ThMnRh2 (Fm-3m, #225) / r2SCAN / spin polarisation P of the electric current: -4 % / ħω_p (minimum over directions): 4.39 eV / free-carrier plasma frequency along the direction where it is highest: 4.39 eV / resistivity–mean free path product: 14.4 10⁻¹⁶ Ω m² / minimum ρλ over the transport axes: 14.4 10⁻¹⁶ Ω m² / ρ0λ along the worst transport axis: 14.4 10⁻¹⁶ Ω m²
TiCo2Rh (P4/mmm) / r2SCAN / spin polarisation P of the electric current: -48 % / ħω_p (minimum over directions): 4.16 eV / free-carrier plasma frequency along the direction where it is highest: 4.29 eV / resistivity–mean free path product: 12.1 10⁻¹⁶ Ω m² / minimum ρλ over the transport axes: 12.1 10⁻¹⁶ Ω m² / ρ0λ along the worst transport axis: 12.1 10⁻¹⁶ Ω m²